Calculated properties

γ-P3N5, mobile electrons
functional: HSE06+SOC
S (300 K, doping 1e+18 cm⁻³): -597 μV K⁻¹
S (300 K, doping 1e+19 cm⁻³): -399 μV K⁻¹
S (300 K, doping 1e+20 cm⁻³): -206 μV K⁻¹
S (300 K, doping 1e+21 cm⁻³): -51 μV K⁻¹

Ba2Au3AlGe4 (P-4m2, no. 115)
functional: r2SCAN meta-GGA
real relative permittivity (n² − k²) at 633 nm: 2.4
ε″(633 nm): 16

Mg2AgIn (I4/mmm, no. 139)
functional: r2SCAN meta-GGA
Ag 4d PDOS per atom integrated over occupied states: 9.8
occupied Ag 4d band centre relative to E_F: -5.31 eV
In 5s PDOS per atom integrated over occupied states: 1.6
occupied In 5s band centre relative to E_F: -5.86 eV
In 5p PDOS per atom integrated over occupied states: 3.4
occupied In 5p band centre relative to E_F: -2.77 eV

Sb16Se21S3 (P-1, no. 2)
functional: r2SCAN+rVV10
VB1–VB2 splitting: 0.02 eV